ErBiO4 in C2/c; r²SCAN; effective mass of holes at 14° to the ab-plane normal: 2.6 m0; valence-band hole effective mass at an angle of 14° to a: 3.4 m0; hole effective mass along the b axis: 5.1 m0
tetragonal B2NP in No. 122; PET-MAD-S 1.6 (machine-learned potential); softest optical mode frequency at q = 0 (negative if unstable): 408.7 cm-1; directionally averaged lattice thermal conductivity κL at 300 K: 173.6 W m-1 K-1; phonon thermal conductivity perpendicular to the c-axis at 300 K: 181.6 W m-1 K-1; phonon thermal conductivity along the c-axis at 300 K: 157.6 W m-1 K-1; orientation-averaged phonon thermal conductivity at 300 K for isotopically pure material: 185.3 W m-1 K-1